DFT results

- Nb3RhS6 [P6_322, no. 182]: r²SCAN interband ε2 (0.5 eV) 20, interband ε2 (0.75 eV) 13, interband ε2 (1 eV) 21, interband ε2 (1.25 eV) 15, interband ε2 (1.5 eV) 13, interband ε2 (2 eV) 9.5
- ordered Cs3AgBr1.5Cl0.5 [C2/m, no. 12]: r2SCAN+rVV10 electron mass (along b) 0.55 m_e, electron mass (at 10° from the normal to the ab plane) 0.60 m_e, electron mass (at 10° from a) 0.91 m_e
- PbZn5La2 [Cmcm, no. 63]: r²SCAN computed band gap 0.00 eV
- Ga6Cr2Zr3 [Pmmn, no. 59]: r²SCAN largest spin moment within a sphere 3.09 μB, mean spin splitting in the top 1 eV of filled states 0.052 eV, mean spin splitting in the bottom 1 eV of empty states 0.047 eV, largest spin polarisation of a current 18 %, best other order less best altermagnet 31 meV per magnetic atom
- NaFr2As [P6_3/mmc, no. 194]: r2SCAN+rVV10 computed band gap 0.15 eV
- PtBaS6 [P-1, no. 2]: HSE06 volume 30.1 Å³ per atom
- In3Sb [P6_3/mmc, no. 194]: HSE06 computed band gap 0.00 eV
- ZnMgSc [P6_3/mmc, no. 194]: r²SCAN plasma frequency 4.44 eV, rms Fermi velocity 5.14 ×10⁵ m/s, resistivity times mean free path 13.3 ×10⁻¹⁶ Ω m², lowest plasma frequency 4.15 eV, highest plasma frequency 4.96 eV, resistivity times mean free path along best axis 11.0 ×10⁻¹⁶ Ω m²
- GeMo2O8 [P2/c]: HSE06 net magnetic moment 0.00 μB per atom
- ordered PbZr0.8Ti0.2O3 [Cm, no. 8]: r²SCAN shear modulus 53.2 GPa, Young's modulus 140 GPa, Poisson ratio 0.31, density 7.80 g/cm³, hydrostatic bulk modulus 123 GPa, universal anisotropy index 0.62
- ZrNpRb2O6 [Fm-3m, no. 225]: r2SCAN+U energy above hull 45 meV/atom, density 6.63 g/cm³
- tetragonal zircon bismuth vanadate, point defect F(O): HSE06 (remark: further charges may be stable) transition level above valence band (+1/0) 2.47 eV, transition level below conduction band (+1/0) 1.27 eV
- Ga8Pd3Ca3 [C2/m, no. 12]: r²SCAN resistivity times mean free path along worst axis 43.5 ×10⁻¹⁶ Ω m²
- Ir4Ge3Sb6Te3 [R-3], temperature: 300, doping: 20: scattering in proportion to the density of states in r2SCAN with spin-orbit coupling Seebeck coefficient with 10²⁰ electrons per cm³ at 300 K, with scattering in proportion to the density of states 14 μV/K, Seebeck coefficient with 10²⁰ holes per cm³ at 300 K, with scattering in proportion to the density of states -15 μV/K
- ordered GeS0.2Se0.6Te0.2 [R3m, no. 160], at a pressure of 6 GPa: HSE06 computed band gap 0.35 eV
- aluminum arsenate [P3_121, no. 152], holes: HSE06 + spin-orbit coupling (remark: The holes are so heavy that they may hop rather than move in bands, which the calculation assumes) highest power factor over relaxation time (300 K) 11 ×10¹⁰ W/(m K² s), highest power factor over relaxation time (600 K) 13 ×10¹⁰ W/(m K² s)
- Pt2GaCrO8 [Cmmm], at 600 K: r²SCAN frequency below which heat is carried in 100 nm grains (50%) 116 cm-1, frequency below which heat is carried in 100 nm grains (90%) 236 cm-1
- HfCdN2 [R-3m, no. 166], (0001) plane strained biaxially by -1.6%: r²SCAN volume 12.4 Å³ per atom
- MgZn3O4 [Cm]: r²SCAN band gap's slope at 300 K (by thermal expansion) -0.02 meV/K, band gap's zero point shift (by thermal expansion) -16 meV, band gap's shift at 300 K (by thermal expansion) -17 meV
- Zr3PtC [Cmcm]: r²SCAN permittivity at 633 nm (ε1) -2.0, permittivity at 633 nm (ε2) 20
- GaK3Cs6Sb4 [P6_3/mmc, no. 194]: r2SCAN+rVV10 electrons per atom (filled shells, Ga 4p) 2.1, electrons per atom (filled shells, Sb 5s) 1.7, band centre from the valence band top (filled shells, Sb 5s) -7.74 eV, electrons per atom (filled shells, Sb 5p) 4.5, band centre from the valence band top (filled shells, Sb 5p) -0.70 eV
- ZrO2 with a V metal gate: r²SCAN (remark: a learned potential made the glass; this method failed a lab check: effective work function on HfO₂) effective work function 3.877 eV
- barium zinc oxysulfide [Cmcm, no. 63], calculated at 300 K: r²SCAN median free path (heat carriers) 26 nm, median speed (heat carriers) 2.4 km/s, median lifetime (heat carriers) 10 ps
- rubidium sesquioxide [Fdd2, no. 43]: HSE06 computed band gap 0.00 eV
- EuZnSi [P63/mmc]: r²SCAN permittivity at 633 nm (ε1) 3.8, permittivity at 633 nm (ε2) 15
- Ga7PAs6 [I-4m2, no. 119]: MACE-MPA-0 (machine-learned potential) formation energy -0.36 eV per atom
- SnCd2Sr3Ge [C2/m, no. 12]: r²SCAN formation energy -0.56 eV per atom
- Cr2MnSe2S2 [F-43m, no. 216]: r²SCAN electrons per atom (filled shells, Mn 3d) 5.3, band centre from the valence band top (filled shells, Mn 3d) -2.87 eV, electrons per atom (filled shells, Cr 3d) 4.7, band centre from the valence band top (filled shells, Cr 3d) -2.14 eV, electrons per atom (filled shells, Se 4p) 4.7, band centre from the valence band top (filled shells, Se 4p) -2.89 eV
- FeMn4Nb [F-43m, no. 216]: r²SCAN log moment slope with log volume 1.55, hydrostatic bulk modulus 130 GPa
- In3ICl2 [I4/mmm]: r2SCAN+rVV10 shifted to the HSE06 gap computed onset above band gap 0.46 eV, onset of direct absorption at 10 per μm 2.51 eV, direct absorption at 589 nm 5.8 per μm, efficiency of an ideal solar cell 0.5 μm thick by direct absorption 23.0 %
- AlB2-type TaB2 [P6/mmm], compare: mixture: LDA against the same mixture relaxed again energy in LDA above the mixture of its competing phases 29 meV per atom
- Pt2Y5 [C2/c, no. 15]: r²SCAN states at Fermi level with spin-orbit coupling 1.08 per eV per atom, cohesive energy with spin-orbit coupling 5.24 eV/atom